First-principles data

[AM05] cubic perovskite GeTiO3: median photon energy of the optical transitions = 4.478 eV
[DFT-PBEsol] wurtzite-stannite Cu2CdSiS4, at 7.5 gigapascals: median photon energy of the optical transitions = 5.353 eV
[DFT-HSE06] Bi4Ti3O12 (No. 139), at 2.5 gigapascals (remark: doubtful: the result may have an error that comes from the set-up or the analysis): median photon energy of the optical transitions = 7.361 eV
[TASK] Ra2SH2 (I4/mmm): median photon energy of the optical transitions = 8.248 eV
[DFT-PBEsol] IrBiSe (P213): median photon energy of the optical transitions = 2.466 eV
[HSE06+BSE] K6OSe2 (No. 164), strained +1.5% in shear between [1-100] and [0001]: median photon energy of the optical transitions = 4.988 eV
[r²SCAN+rVV10] CsInBiH (No. 156): median photon energy of the optical transitions = 2.548 eV
[RS-DDH] PbS (No. 63), at 4 gigapascals: median photon energy of the optical transitions = 3.569 eV
[DFT-PBEsol] AuAlSnSe4 (No. 5), atomic ordering with I-4 symmetry: median photon energy of the optical transitions = 3.458 eV
[DFT-HSE06] Be4IrAl (F-43m): median photon energy of the optical transitions = 4.667 eV